Calculated properties

r2SCAN predicts that Na3SbS2Se2 (#42) has a minimum optical phonon frequency ω_min at the Γ point (imaginary modes negative) of 44.76 cm⁻¹.
r2SCAN with HSE06 band edges gives a P_{N} center in MgCN2 (#194) (remark: further charges may be stable) an E_ZPL (electron capture, initial charge +1) of 3.86 eV, a relaxation energy E_rel (electron capture, initial charge +1) of 0.76 eV, an average phonon energy for electron capture in charge state +1 of 95 meV, a Huang–Rhys factor (lower bound) for electron capture in the +1 charge state of 8.0, a classical barrier for nonradiative electron capture in the +1 charge state of 3.18 eV and a vertical emission energy for radiative electron capture by the +1 state of 3.10 eV.
r2SCAN+rVV10 predicts that Pu2TlCsCl8 (#10) has an atomic volume of 34 Å³/atom.
r2SCAN+rVV10 shifted to the HSE06 gap gives AgTlRbCl6 (#5) a calculated onset energy in excess of the band gap Eg of 0.07 eV, a photon energy at which the direct absorption coefficient reaches 10 μm⁻¹ of 2.68 eV, an absorption coefficient at 589 nm from direct transitions of 3.6 per μm and a η_max of an ideal 0.5 μm thick solar cell (direct transitions only) of 14.3 %.
r2SCAN+U gives the (021) surface of SrW2O6 (C2/m) (ending in O over O and W) a m_loc of the uppermost W sites of 0.35 μ_B.
HSE06 gives AmTe (#225) a calculated Eg (one spin channel) of 2.28 eV.
HSE06 predicts that InNiS2 (#9) has a calculated direct gap Eg^dir of 0.24 eV.
SevenNet-l3i5 (machine-learned potential) predicts that Pt3Fe (#139) has a minimum optical phonon frequency ω_min at the Γ point (imaginary modes negative) of 70.41 cm⁻¹.